NaAsP2S6 (P21)
functional: r2SCAN
magnetic moment: 0.00 μB per formula unit

Mn4Pd5Cu (Pmmm)
functional: r2SCAN
magnetic moment: 0.00 μB per formula unit

TcMnSn4 (I422)
functional: r2SCAN
total spin moment: 3.44 μB per formula unit

Eu3Ag8Sn3 (Pnnm)
functional: PBE+U
remark: another spin order may be lower
total magnetization: 21.38 μB per formula unit